Calculated properties

- Au3Ag2 (C2/m), -2.4% biaxial strain in the (001) plane: r2SCAN (remark: without LO-TO splitting) top optical phonon 161 cm-1
- BeLi2Cl4 (I-42m): HSEsol (remark: without LO-TO splitting) top optical phonon 566 cm-1
- As1 Au1 La1 (I41md): SevenNet-l3i5 (machine-learned potential) (remark: without LO-TO splitting) top optical phonon 162 cm-1
- Ca2 Ga1 La1 N1 (P4/mmm): PBEsol (remark: without LO-TO splitting) top optical phonon 306 cm-1